Within r²SCAN, AuCuLa4 [Pnma] is found to have an average La Bader charge of 0.80 e, an average Cu Bader charge of -1.47 e and an average Au Bader charge of -1.73 e.
Zr7Ba2O16 [R-3] was studied in Boltzmann equation in r2SCAN, where its ratio of coherence conductivity κ_c to total lattice thermal conductivity κ_L at 300 K (BTE with the r2SCAN functional) equals 13.83 %, its r2SCAN Boltzmann-transport lattice thermal conductivity anisotropy (highest/lowest direction) at 300 K equals 1.33, its lowest directional κ_L at 300 K (r2SCAN) equals 4.46 W m⁻¹ K⁻¹, its mean relative phonon linewidth at 300 K (BTE, r2SCAN) equals 2.55 % and its average κ_L at 300 K (BTE, r2SCAN) equals 4.95 W m⁻¹ K⁻¹.